Simulation summary

PbSiGe2 (C2/m); DFT (r2SCAN); E_f: 0.2 eV per atom
orthorhombic Pb2Sb2O7 (Ima2); DFT (r2SCAN); isochoric specific heat capacity (298 K): 0.284 J/g·K
HfCrSn2 (P4/nmm), spin polarisation off; DFT (r2SCAN); average volume per atom: 20 Å³/atom
ScZr2Bi (Cmcm); DFT-PBEsol; E_f: -0.4 eV per atom
CaMgInSiAs (P3m1); DD-RSH-CAM with spin-orbit coupling; offset of the lowest direct gap above the band gap calculated with DD-RSH-CAM: 0.32 eV
SrPO3F (P2_1/c), for T = 300 K; DFT (r2SCAN); cutoff frequency for 50% of the phonon heat transport in 100 nm grains: 60 cm^-1; cutoff frequency for 90% of the phonon heat transport in 100 nm grains: 164 cm^-1
CrTa2CN2 (I4/mmm); DFT (r2SCAN) (remark: doubtful); average volume per atom: 11 Å³/atom
MgAl2TeS6 (C2/c); DFT (r2SCAN); Eg (r2SCAN, no SOC): 1.79 eV
MnFe4Pt3 (Pm); rMS-RPBEl (remark: doubtful: it includes the strain energy of another functional's geometry); E_f: -0.2 eV per atom
TaW (Imma); DFT (r2SCAN); average on-site harmonic force constant for tantalum: 252 N/m; average on-site harmonic force constant for tungsten: 272 N/m
CaY5P2S4 (C2/m); DFT (r2SCAN); energy width ΔE of the transparent range above the lowest plasmon resonance: 0.36 eV; width of the photon-energy interval showing hyperbolic behaviour: 0.00 eV; C*: 33; lightness in CIE L*a*b* colour space: 34; redness (a*): 23; yellowness (b*): -24
CsHg2 (Imma); DFT-PBEsol; frequency of the lowest Γ-point optical mode (negative values denote imaginary frequencies): 26.27 cm^-1